DFT results

[MS-B86bl] TiCo₇ in #187 (remark: doubtful): magnetic moment = 9.32 μB/formula unit
[PBE+U] VSn₃O₈ in #3 (remark: another spin order may be lower): magnetic moment = 1.00 μB/formula unit
[r2SCAN] HfMnNiZn₂Ge₄ in #156 (remark: the magnetic order is undecided): magnetic moment = 0.1 μB/formula unit
[PBE+U] CsRbCrF6 in Cmcm (remark: another spin order may be lower): magnetic moment = 2.00 μB/formula unit
[r2SCAN] TcMnP in Pnma: magnetic moment = 0.00 μB/formula unit
[HSE06] Li₃V₅O₈ in #166: magnetic moment = 2.00 μB/formula unit
[r2SCAN] Sr₂CuH₆ in #225: magnetic moment = 0.00 μB/formula unit
[r2SCAN] Zr₄Co₂In₄Sn in #10: magnetic moment = 0.00 μB/formula unit
[r²SCAN+U] KMnF₂ in #47: magnetic moment = 0.00 μB/formula unit
[r2SCAN] Sr₂CrOsO₆ in #87: magnetic moment = 0.00 μB/formula unit
[HSE06] MoCr₂Al in #225 (remark: doubtful; another spin order may be lower): magnetic moment = 3.0 μB/formula unit
[PBEsol] Re₄SeTe₇ in #156: magnetic moment = 0.13 μB/formula unit
[PBE] Ca₅Sn in #140: magnetic moment = 0.00 μB/formula unit
[LDA] MnNi5 in P-62m: magnetic moment = 5.43 μB/formula unit
[r2SCAN] tantalum oxide phosphate (TaO(PO₄)) in #85: magnetic moment = 0.00 μB/formula unit
[r²SCAN+rVV10] PbAc₂Sc₂S₇ in #36: magnetic moment = 0.00 μB/formula unit
[PBE] LuZnF₅ in #13: magnetic moment = 0.00 μB/formula unit
[optB88-vdW] VRuAuZn in #216 (remark: another spin order may be lower): magnetic moment = 1.46 μB/formula unit
[r2SCAN] Zr₃VO in #63 (remark: another spin order may be lower): magnetic moment = 2.27 μB/formula unit
[r²SCAN+U] YMnInO₅ in #14 (remark: the magnetic order is undecided): magnetic moment = 3.00 μB/formula unit
[r2SCAN] RbClO4 in C2/m: magnetic moment = 0.00 μB/formula unit
[r2SCAN] VCoPo in #216: magnetic moment = 2.00 μB/formula unit
[r2SCAN] Ba₂Ag₄O₃ in #194: magnetic moment = 0.00 μB/formula unit
[SOGGA] Sc₂MnRuCo₄C₂ in #139 (remark: another spin order may be lower): magnetic moment = 3.01 μB/formula unit
[r²SCAN+U+rVV10] inverse spinel dicobalt titanate in #91: magnetic moment = 0.00 μB/formula unit
[HSE06] PbLa₇Y₂₄O₄₈ in #148 (remark: the magnetic order is undecided): magnetic moment = 1.00 μB/formula unit
[rSCAN] ferrous telluride (FeTe) in #194 (remark: other calculations of this phase find no net moment): magnetic moment = 2.76 μB/formula unit
[r2SCAN] HfTaAlC in P63mc: magnetic moment = 0.00 μB/formula unit
[r2SCAN] CaLa₈Ir₄ in #87: magnetic moment = 0.00 μB/formula unit
[r2SCAN] RuIrF6 in P312: magnetic moment = 0.00 μB/formula unit
[WC] TiMoCo₂Al₄ in #25 (remark: another spin order may be lower): magnetic moment = 1.55 μB/formula unit
[LDA+U+SOC] NiGeO₃ in #148 (remark: other calculations of this phase find no net moment): magnetic moment = 1.99 μB/formula unit